formula, symmetry, functional, result
In₄P₂AsSb, Pmm2, PET-OMat-S (machine-learned potential), volume of the conventional unit cell 236.8 Å³; number of formula units Z 1
PH4I, P4/nmm, HSE06+D3, volume of the conventional unit cell 185.2 Å³; number of formula units Z 2; volume per atom 15.43 Å³
ZrTi2N2O, I4mm, r²SCAN, volume of the conventional unit cell (12 atoms) 126.7 Å³
orthorhombic MgSiN₂, -, PET-OMat-S (machine-learned potential), volume of the conventional unit cell 173.7 Å³; number of formula units Z 4
sylvanite (AgAuTe₄), -, r2SCAN-L, volume of the conventional unit cell (12 atoms) 358.7 Å³
K₃Fe₂Br₂Cl₇, C2/m, r2SCAN+U+rVV10, volume of the conventional unit cell 721.0 Å³; number of formula units Z 2
Sr₂LiPd₄Sb₃, P4̄m2, PBEsol, volume of the conventional unit cell (10 atoms) 218.2 Å³; volume per atom 21.82 Å³
Nb5Ge, Cmmm, r²SCAN, volume of the conventional unit cell 209.6 Å³; number of formula units Z 2
TiSb, P63/mmc, PET-OMat-S (machine-learned potential), volume of the conventional unit cell 175.1 Å³; number of atoms in the cell 8
NaGaTe₂, I4/mcm, r²SCAN, volume of the conventional unit cell 466.2 Å³; number of atoms in the cell 16
NbVB₂, Amm2, r²SCAN, volume of the conventional unit cell (8 atoms) 82.08 Å³
MnAs4, P-1, PBEsol, volume of the conventional unit cell (10 atoms) 176.9 Å³
Ta₃Pt₄Cu, Pmmm, PBEsol, volume of the conventional unit cell (Z = 1) 122.7 Å³
Co16C, Im-3m, r²SCAN, volume of the conventional unit cell (Z = 2) 357.3 Å³
MoIr, P4/mmm, HISS, volume of the conventional unit cell 28.75 Å³; number of formula units Z 1
HgCr₂F₆, Fd3̄m, r2SCAN+U, volume of the conventional unit cell 1077 Å³; number of atoms in the cell 72